First-principles data

According to RPBE, the (131) surface of Al3Pd4La2 (Cmce) has an adsorption energy of OH by RPBE of -1.67 eV.